DFT results

At the DFT-r2SCAN level, Pd₃Rh₂Sc₄ (space group P3̄m1, No. 164) shows a G of 30.7 GPa, a tensile modulus of 85.4 GPa, a Poisson coefficient of 0.39, a crystal density of 7.71 g/cc, an incompressibility K of 132 GPa and a universal anisotropy index A^U of 3.2.
According to DFT-PBEsol, Be₂HgSe₄Zn (space group I4̄, No. 82) has a softest optical mode frequency at q = 0 (negative if unstable) of 54.21 cm⁻¹, a mean high-frequency relative permittivity of 7.815, a mean long-wavelength refractive index of 2.796 and a birefringence (ne − no) of -0.134.
At the HSE06 with spin-orbit coupling where it matters level, GeO₄Sn (space group Cmmm, No. 65) shows an average electron effective mass of 0.25 m0.
According to DFT-r2SCAN, SrO (space group P63/mmc) has an electron effective mass for density of states calculations of 0.42 m0, a Nc at 300 K of 6.8e+18 cm⁻³, an energy separation to the next conduction band of 3.59 eV, a hole mass of 1.1 m0, a hole DOS effective mass of 2.2 m0 and an effective density of states at the valence band edge at 300 K of 8.3e+19 cm⁻³.
According to r²SCAN+U, Ba3PaV2O9 (space group Cm) has an E_VBM − E_VBM(opposite spin) of 1.69 eV and an onset of opposite-spin states above the bottom of the conduction band of 0.74 eV.
According to DFT (LDA), BIn₃P₄ (space group Amm2, No. 38) has an E_f of 0.01 eV per atom.
At the DFT-r2SCAN level, AuCuSn₆ (space group C2/m, No. 12) shows a Cu–Sn nearest-neighbor distance of 2.60 Å and an Au–Sn nearest-neighbor distance of 2.72 Å.
At the r²SCAN+rVV10 with HSE06 band edges level, Si on Al's site in AuAlSe2 (space group Ibam) shows a no-phonon line energy for hole trapping by the defect in charge state 0 of 1.20 eV, a relaxation energy for hole capture in charge state 0 of 0.56 eV, an avg. phonon energy (h⁺ capture at q = 0) of 19 meV, a lower limit of the Huang-Rhys parameter for hole capture at q = 0 of 29.4, a crossing-point barrier for nonradiative multiphonon hole capture by the center in charge state 0 of 0.18 eV and a peak photon energy emitted if hole capture by the 0 charge state is radiative of 0.64 eV.